DFT results

## ZrMnAl<sub>2</sub> [Cmcm]
r2SCAN + SOC results
anisotropy constant K: 0.15 MJ/m³
magnetic anisotropy energy (MAE): 0.063 meV per magnetic atom
μ₀H_K: 0.76 T
magnetic hardness parameter κ: 0.88
upper limit of the energy product: 48 kJ/m³
total spin magnetisation (μ₀M_spin): 0.49 T